| compound | method | remark | hole barrier from the first layer into the second [eV] |
|---|---|---|---|
| Al0.1875Ga0.8125N/In0.1875Al0.4375Ga0.375N on Al0.1875Ga0.8125N(0001) | HSE06 with spin–orbit coupling | this method failed a lab check: barrier for holes | -0.0774 |
| Al0.6875Ga0.3125N/In0.0625Al0.9375N on AlN(0001) | HSE06 with spin–orbit coupling | this method failed a lab check: barrier for holes | 0.0857 |